Calculated properties

r²SCAN run on tetragonal HfFeCoSi2 (I-4m2) finished: states at the Fermi level = 0.47 per eV per atom
r²SCAN run on cubic Li2RhGa (F-43m) finished: states at the Fermi level = 0.31 per eV per atom
r²SCAN run on monoclinic Pd3AuBi (P2_1/m) finished: states at the Fermi level = 0.43 per eV per atom
r²SCAN run on monoclinic PtInGa3 (P2_1/m) finished: states at the Fermi level = 0.27 per eV per atom
r²SCAN+rVV10 run on monoclinic Y4GeSb2As (P2/m) finished: states at the Fermi level = 0.33 per eV per atom
r²SCAN run on orthorhombic YMoSi (Pnma) finished: states at the Fermi level = 0.52 per eV per atom
r²SCAN run on tetragonal Pd4PtCu5 (P4/mmm) finished: states at the Fermi level = 0.68 per eV per atom
r²SCAN run on orthorhombic Zr3Mo (Imm2) finished: states at the Fermi level = 0.83 per eV per atom
r²SCAN run on rhombohedral La2Pd6AlB (R-3m) finished: states at the Fermi level = 0.35 per eV per atom
r²SCAN run on orthorhombic NiRu5Al6 (Immm) finished: states at the Fermi level = 0.65 per eV per atom
r²SCAN run on tetragonal ZrNi12In3 (P4/mmm) finished: states at the Fermi level = 0.70 per eV per atom
r²SCAN run on Li6CrH8 (Fm-3m) finished: states at the Fermi level = 0.10 per eV per atom
r²SCAN run on Ag2Zn (C2/m) finished: states at the Fermi level = 0.27 per eV per atom
r²SCAN run on rhombohedral Tl2UTe3O12 (R-3m) finished: states at the Fermi level = 0.095 per eV per atom
r²SCAN run on orthorhombic Hf2VFeAl2 (Amm2) finished: states at the Fermi level = 0.69 per eV per atom
r²SCAN run on monoclinic Ni2Pt6Ga (C2/m) finished: states at the Fermi level = 0.61 per eV per atom
r²SCAN run on UMoB4 (Cmmm) finished: states at the Fermi level = 0.44 per eV per atom
r²SCAN run on rhombohedral Ag6In (R-3) finished: states at the Fermi level = 0.29 per eV per atom
r²SCAN run on BaMgRhIn2 (P4/mmm) finished: states at the Fermi level = 0.48 per eV per atom
r²SCAN+rVV10 run on orthorhombic Ba7Al4Bi9 (Pmmn) finished: states at the Fermi level = 0.029 per eV per atom
r²SCAN run on monoclinic La3Ru2Ga4 (C2/m) finished: states at the Fermi level = 0.44 per eV per atom
r²SCAN run on tetragonal Pd12Sn3Bi (P4/mmm) finished: states at the Fermi level = 0.22 per eV per atom
r²SCAN run on tetragonal Ca2Pd4Ga3Ge (P-4m2) finished: states at the Fermi level = 0.53 per eV per atom
r²SCAN run on tetragonal MgZr3Ru2 (P4/mmm) finished: states at the Fermi level = 0.27 per eV per atom